Simulation summary

Ni₂MnVSb₂ (space group I-42d); r2SCAN+rVV10; total spin moment: 6.0 μB/formula unit
SnAg₂Te₂S (space group Cmc2₁); r2SCAN+rVV10; total spin moment: 0.00 μB/formula unit
SnAu₂Gd (space group Fm-3m); r²SCAN; total spin moment: 0.00 μB/formula unit
CaFeO2 (space group P4/mmm); PBEsol (remark: other calculations of this phase find no net moment); total spin moment: 2.81 μB/formula unit
Rb3NiGe2O7 (space group C2/c); PBE+U (remark: another spin order may be lower); total spin moment: 3.00 μB/formula unit
La4O5Te (space group I-4m2); HSE06; total spin moment: 0.00 μB/formula unit
V₂TiC₂ (space group R-3m); r²SCAN; total spin moment: 0.00 μB/formula unit
Al₂ScLa₃H₁₈ (space group P-3); r²SCAN; total spin moment: 0.00 μB/formula unit
InBaRbI₄ (space group I2₁2₁2₁); r2SCAN+rVV10; total spin moment: 0.00 μB/formula unit
Mn3Co3Sn2 (space group Amm2); PBE (remark: another spin order may be lower); total spin moment: 11.45 μB/formula unit
Sn₃PdEr₃ (space group C2/m); r²SCAN (remark: 4f moments left out); total spin moment: 0.00 μB/formula unit
Ta₂La₃LiO₈F₄ (space group I4₁/a); r²SCAN; total spin moment: 0.00 μB/formula unit
KCs₂P₇ (space group P1); r²SCAN; total spin moment: 0.00 μB/formula unit
CuPt₆Co (space group P4/mmm); r²SCAN; total spin moment: 0.00 μB/formula unit
Al₂BaTeO₆ (space group P4mm); r²SCAN; total spin moment: 0.00 μB/formula unit
Rb2UF6 (space group Cmcm); r2SCAN+U; total spin moment: 2.00 μB/formula unit